r2SCAN+rVV10 gives ZrAuBa2S5 (space group Cmc21, orthorhombic) a C44 of 13.1 GPa, a C55 of 37.4 GPa and a C66 of 31.0 GPa.
r2SCAN+rVV10 predicts that AlSe2 (space group C2/m, monoclinic) (remark: elastically unstable) has a C46 of -4.9 GPa.
r²SCAN gives RhMo2B2 (space group Immm, orthorhombic) a C44 of 106 GPa, a C55 of 217 GPa and a C66 of 207 GPa.
r2SCAN+rVV10 predicts that Y2GaTe (space group Cmcm) has a C44 of 34.2 GPa, a C55 of 80.4 GPa and a C66 of 36.8 GPa.
r²SCAN predicts that AgSbSO2F6 (space group P21/c) has a C11 of 38.4 GPa, a C12 of 6.7 GPa, a C13 of 9.7 GPa, a C22 of 32.4 GPa, a C23 of 15.7 GPa and a C33 of 41.5 GPa.
r2SCAN+rVV10 predicts that C16H12MnN8 (space group C2/c, monoclinic) has a C44 of 6.2 GPa, a C55 of 9.2 GPa, a C66 of 2.5 GPa, a C15 of 10.9 GPa, a C25 of 4.3 GPa and a C35 of 10.0 GPa.
r²SCAN predicts that Ni4Ti3As4 (space group Pm, monoclinic) has a C46 of 2.6 GPa.
r2SCAN+rVV10 predicts that C18H20Cd2N10O12 (space group P-1) has a C11 of 56.1 GPa, a C12 of 30.1 GPa, a C13 of 28.4 GPa, a C22 of 55.1 GPa, a C23 of 22.1 GPa and a C33 of 37.6 GPa.
r²SCAN gives Mo2NbTa8 (space group C2/m, monoclinic) a C11 of 302 GPa, a C12 of 169 GPa, a C13 of 164 GPa, a C22 of 291 GPa, a C23 of 165 GPa and a C33 of 306 GPa.
r²SCAN gives BaMg2Ag (space group Cmcm) a C11 of 49.1 GPa, a C12 of 20.3 GPa, a C13 of 26.2 GPa, a C22 of 32.1 GPa, a C23 of 13.2 GPa and a C33 of 52.8 GPa.
r2SCAN+rVV10 predicts that C6H7K2NO9S (space group P-1, triclinic) has a C24 of -2.2 GPa, a C25 of -1.3 GPa, a C26 of 0.4 GPa, a C34 of -4.9 GPa, a C35 of -3.2 GPa and a C36 of 0.2 GPa.
r²SCAN gives HgP2 (space group P21/c, monoclinic) a C44 of 19.5 GPa, a C55 of 37.7 GPa, a C66 of 44.7 GPa, a C15 of -5.2 GPa, a C25 of 5.9 GPa and a C35 of 4.4 GPa.
r2SCAN+rVV10 predicts that C36H34CoN2O6 (space group P-1, triclinic) has a C11 of 18.5 GPa, a C12 of 10.6 GPa, a C13 of 9.7 GPa, a C22 of 19.5 GPa, a C23 of 11.5 GPa and a C33 of 51.3 GPa.
r2SCAN+U gives Sr3CrSbO7 (space group I4mm) a C11 of 289 GPa, a C12 of 59.6 GPa, a C13 of 72.7 GPa, a C33 of 207 GPa, a C44 of 69.3 GPa and a C66 of 84.7 GPa.
r²SCAN gives CoY2Si3 (space group P6/mmm, hexagonal) a C11 of 268 GPa, a C12 of 73.4 GPa, a C13 of 49.6 GPa, a C33 of 158 GPa and a C44 of 68.1 GPa.
r²SCAN predicts that Y3MnGa12 (space group P4/mmm) has a C11 of 120 GPa, a C12 of 48.0 GPa, a C13 of 51.0 GPa, a C33 of 102 GPa, a C44 of 40.8 GPa and a C66 of 32.1 GPa.